crystal & space group & method & result \\
\hline
V₂AlC & R3m & DFT (r2SCAN) & free-carrier plasma energy without interband screening 4.14 eV; minimum principal-axis bare plasma energy ħω_p,min 2.15 eV; energy of the lowest plasmon mode 13.45 eV; solar absorptivity of the opaque material 48 %; T_vis of a 10 nm film 24 %; width of the hyperbolic region 0.00 eV \\
Mg₃Rh₂IrSn₃ & P6̄2m & DFT (r2SCAN) & free-carrier plasma energy without interband screening 3.77 eV; minimum principal-axis bare plasma energy ħω_p,min 3.19 eV; energy of the lowest plasmon mode 16.68 eV; solar absorptivity of the opaque material 47 %; T_vis of a 10 nm film 32 %; width of the hyperbolic region 0.00 eV \\
Rh₃In₃Sn & R3̄m & DFT (r2SCAN) & free-carrier plasma energy without interband screening 4.60 eV; minimum principal-axis bare plasma energy ħω_p,min 4.42 eV; energy of the lowest plasmon mode 12.53 eV; Q_LSP (−ε′/ε″) at 633 nm 0.25; solar absorptivity of the opaque material 41 %; T_vis of a 10 nm film 35 % \\
Cr2As & P4/nmm & DFT (r2SCAN) & free-carrier plasma energy without interband screening 2.90 eV; energy of the lowest plasmon mode 18.26 eV; solar absorptivity of the opaque material 51 %; T_vis of a 10 nm film 31 %; average interband ε₂ between 800 and 2500 nm 28 \\